Calculated properties

Q: What does r²SCAN, harmonic, at constant volume give for AgHg2BS4 (I-42m)?
A: The isochoric heat capacity at 298 K from r2SCAN harmonic lattice dynamics is 174.4 J/(mol K).

Q: What does DFT (r2SCAN) give for Hf₂Rh₃Zn₂ (C2/m)?
A: The energy above the convex hull is 72 meV/atom, the E_coh is 5.33 eV per atom, the density of states at the Fermi level is 0.37 per eV per atom, the unenhanced Sommerfeld coefficient γ is 6.02 mJ/(mol K²), the density is 11.79 g cm⁻³ and the ΔHf (incl. SOC) is -0.763 eV per atom.

Q: What does DFT (r2SCAN) give for Ca₃Pt₂Au (Cmmm)?
A: The energy above the convex hull is 33 meV/atom, the E_coh is 4.42 eV per atom, the density of states at the Fermi level is 0.28 per eV per atom, the unenhanced Sommerfeld coefficient γ is 3.96 mJ/(mol K²), the density is 9.01 g cm⁻³ and the ΔHf (incl. SOC) is -0.863 eV per atom.

Q: What does PBEsol+DMFT give for SrFeN₂ (Cmce) (+1.5% biaxial strain in the (100) plane)?
A: The γ is 12.528 mJ/(mol K²).

Task: estimate the harmonic phonons (r²SCAN+U, with PBEsol+U's Born charges) result for Na₃CaFe₂(PO₄)₃ (C2/c).
Answer: first phononic bandgap edge ratio f_upper/f_lower from r2SCAN+U (1 when there is no gap) 1.11, zero-point vibrational energy (ZPVE) calculated with r2SCAN+U 78.2 meV/atom, lattice vibrational entropy at 298 K from r²SCAN+U harmonic phonons 426 J/(mol K) and r2SCAN+U harmonic constant-volume heat capacity at 298 K 374 J/(mol K)

Q: What does DFT (r2SCAN) give for SrLaPd₂P₂ (P-3m1)?
A: The energy above the convex hull is 0.0 meV/atom, the E_coh is 4.75 eV per atom, the density of states at the Fermi level is 0.23 per eV per atom, the unenhanced Sommerfeld coefficient γ is 3.24 mJ/(mol K²) and the density is 6.43 g cm⁻³.

Task: estimate the DFT (r2SCAN) result for Mg₂TiZn₃ (P4/mmm).
Answer: energy above the convex hull 59 meV/atom, E_coh 2.21 eV per atom, density of states at the Fermi level 0.40 per eV per atom, unenhanced Sommerfeld coefficient γ 5.70 mJ/(mol K²) and density 4.91 g cm⁻³

Task: estimate the DFT (r2SCAN) result for Hf₆IrTe₂ (P-62m).
Answer: energy above the convex hull 41 meV/atom, E_coh 6.15 eV per atom, density of states at the Fermi level 0.51 per eV per atom, unenhanced Sommerfeld coefficient γ 10.89 mJ/(mol K²), density 13.35 g cm⁻³ and ΔHf (incl. SOC) -0.617 eV per atom

Task: estimate the DFT (r2SCAN) result for BaVN₂ (Cmce).
Answer: isochoric molar heat capacity at 50 K 19.6 J/(mol K), isochoric molar heat capacity at 100 K 39.6 J/(mol K), isochoric molar heat capacity at 200 K 64.0 J/(mol K), isochoric molar heat capacity at 298 K 77.6 J/(mol K), isochoric molar heat capacity at 600 K 92.4 J/(mol K) and isochoric molar heat capacity at 1000 K 96.8 J/(mol K)

Task: estimate the DFT (r2SCAN) result for Au₃InGaSb (P2₁/m).
Answer: energy above the convex hull 57 meV/atom, E_coh 3.14 eV per atom, density of states at the Fermi level 0.37 per eV per atom, unenhanced Sommerfeld coefficient γ 5.16 mJ/(mol K²), density 12.05 g cm⁻³ and ΔHf (incl. SOC) -0.135 eV per atom

Q: What does DFT (r2SCAN) give for CeFe4Al8 (I4/mmm)?
A: The energy above the convex hull is 0.0 meV/atom, the E_coh is 4.31 eV per atom, the density of states at the Fermi level is 0.53 per eV per atom, the unenhanced Sommerfeld coefficient γ is 16.1 mJ/(mol K²) and the density is 4.99 g cm⁻³.

Q: What does PBEsol+DMFT give for W5NbRh2 (P-4m2)?
A: The γ is 22.160 mJ/(mol K²).

Q: What does DFT (r2SCAN) give for a-Co₀.₈₂Nb₀.₁₈ (remark: a learned potential made the glass)?
A: The lattice vibrational entropy at 300 K is 3.69 k_B per atom and the ZPE is 34.9 meV/atom.

Task: estimate the PBEsol+DMFT result for HfCo₂Ag (P4/mmm).
Answer: γ 32.952 mJ/(mol K²)

Q: What does DFT (r2SCAN) give for ordered PdSn₀.₇₅Si₀.₂₅ (Pm)?
A: The energy above the convex hull is 35 meV/atom, the E_coh is 4.33 eV per atom, the density of states at the Fermi level is 0.26 per eV per atom, the unenhanced Sommerfeld coefficient γ is 1.22 mJ/(mol K²), the density is 9.15 g cm⁻³ and the ΔHf (incl. SOC) is -0.468 eV per atom.

Q: What does DFT (r2SCAN) give for La₄RuCu (C2/c)?
A: The energy above the convex hull is 72 meV/atom, the E_coh is 4.49 eV per atom, the density of states at the Fermi level is 1.08 per eV per atom, the unenhanced Sommerfeld coefficient γ is 15.30 mJ/(mol K²) and the density is 7.03 g cm⁻³.

Q: What does DFT (r2SCAN) give for Sc₃Zr₃In (P6₃/m)?
A: The energy above the convex hull is 83 meV/atom, the E_coh is 4.65 eV per atom, the density of states at the Fermi level is 1.00 per eV per atom, the unenhanced Sommerfeld coefficient γ is 16.45 mJ/(mol K²) and the density is 5.28 g cm⁻³.

Task: estimate the PET-OMat, harmonic, on a structure that the potential relaxed and DFT didn't result for Ag₂Fe₂ZrO₅ (P-1).
Answer: first phononic band gap edge ratio from a machine-learned interatomic potential (upper/lower, 1 when there is no gap) 1, MLIP zero-point energy E_ZPE 54.2 meV/atom and MLIP vibrational entropy S_vib at 298 K 240 J/(mol K)

Q: What does DFT (r2SCAN) give for BaCu₄Al₈ (I4/mmm)?
A: The energy above the convex hull is 61 meV/atom, the E_coh is 3.77 eV per atom, the density of states at the Fermi level is 0.23 per eV per atom, the unenhanced Sommerfeld coefficient γ is 7.0 mJ/(mol K²) and the density is 4.84 g cm⁻³.

Q: What does r²SCAN+U give for monoclinic V₂O₃?
A: The phonon contribution to the entropy (T = 50 K) is 1.5 J/(mol K), the phonon contribution to the entropy (T = 100 K) is 11.0 J/(mol K), the phonon contribution to the entropy (T = 200 K) is 43.5 J/(mol K), the phonon contribution to the entropy (T = 298 K) is 76.0 J/(mol K), the phonon contribution to the entropy (T = 600 K) is 150.0 J/(mol K) and the phonon contribution to the entropy (T = 1000 K) is 210.5 J/(mol K).
In the lab, V2O3 (R-3c) shows a standard entropy of 23.58 cal/(mol K) (298 K).

Q: What does DFT (r2SCAN) give for Mg2CoCr3S8 (R-3m)?
A: The isochoric molar heat capacity at 50 K is 36 J/(mol K), the isochoric molar heat capacity at 100 K is 134 J/(mol K), the isochoric molar heat capacity at 200 K is 259 J/(mol K), the isochoric molar heat capacity at 298 K is 304 J/(mol K), the isochoric molar heat capacity at 600 K is 337 J/(mol K) and the isochoric molar heat capacity at 1000 K is 344 J/(mol K).

Q: What does DFT (r2SCAN) give for ScRu₂RhC (P4/mmm)?
A: The energy above the convex hull is 35 meV/atom, the E_coh is 6.33 eV per atom, the density of states at the Fermi level is 0.37 per eV per atom, the unenhanced Sommerfeld coefficient γ is 4.40 mJ/(mol K²) and the density is 9.01 g cm⁻³.

Q: What does PBEsol+DMFT give for the (010) surface of CoFe2Se4 (C2/m) (6.9 Å film)?
A: The γ is 48.720 mJ/(mol K²).

Q: What does DFT (r2SCAN) give for Cu₃Au₂Zn₈ (Cmmm)?
A: The energy above the convex hull is 80 meV/atom, the E_coh is 2.41 eV per atom, the density of states at the Fermi level is 0.29 per eV per atom, the unenhanced Sommerfeld coefficient γ is 8.8 mJ/(mol K²), the density is 9.09 g cm⁻³ and the ΔHf (incl. SOC) is -0.084 eV per atom.